Calculated properties

CuMn(OH)₂F₂ (space group #9) by r²SCAN → maximum on-site magnetic moment 4.07 Bohr magnetons, μ_0M_s 0.00 T, energy gain of the FM state over the most stable alternative spin configuration -76 meV per magnetic atom
Tl₂CuF₄ (space group #64) by r²SCAN → D_calc 7.68 g/cm^3, E_hull (compound itself excluded from the hull) -9 meV/atom, atomization energy per atom 3.56 eV atom⁻¹
W2VN3 (space group P-6m2) by PET-OMat-S (machine-learned potential) → lowest q = 0 optical phonon frequency ν_opt (minus sign if imaginary) 86.99 cm^-1
Mn2Ge (space group P63/mmc) by r²SCAN → maximum on-site magnetic moment 3.69 Bohr magnetons, μ_0M_s 0.00 T, abs(P(EF)) 0.0 %, energy gain of the FM state over the most stable alternative spin configuration -58.1 meV per magnetic atom
BaIr₂B₂ (space group #139) by r²SCAN → average volume per atom 17.8 Å3/atom
InAl₂Sb₃ (space group #119) by GGA-PBEsol → CBM effective mass 0.05 m_e
Be₃BN₃ (space group #194) by GGA-PBE → magnetization M 0.00 μB/atom
Ga-doped SiGe (40% Ge, [Ga] = 10^19.63 cm⁻³) grown at 900 °C by VASP (PBEsol) → log10 of the free hole concentration p in cm⁻³ 19.63, acceptor energy level 0.0249 eV, solute supersaturation Δμ -0.361 eV
WReSe₂Te₂ (space group #156) by r²SCAN → calculated energy gap 0.00 eV
Sc2Ru2Rh4C (space group I4/mmm) by r²SCAN+rVV10 → enthalpy of formation -0.53 eV atom⁻¹
LiCo2CrO4 (space group P1) by r²SCAN+U → D_calc 5.44 g/cm^3, E_hull (compound itself excluded from the hull) 30 meV/atom
HfTaNbC₃ (space group #107) by GGA-PBE → DOS near EF (about ±0.2 eV) 0.322 states/eV per atom
Fe(CN)₂ (space group #12) by r²SCAN → D_calc 2.61 g/cm^3, E_hull (compound itself excluded from the hull) 655 meV/atom, atomization energy per atom 5.30 eV atom⁻¹ [experiment: Fe(CN)2 (amorphous): density = 1.601 g/cm³ (298 K)]
Lu₂S₃ (space group #62) by r²SCAN+rVV10 → magnetization M 0.00 μB/atom
AgAl₃ (space group #123) by DFT-LDA (remark: doubtful) → mean Fermi speed 9.565 10⁵ m/s
Zn₂NCl (space group #122) by r²SCAN+D4 → average volume per atom 16.2 Å3/atom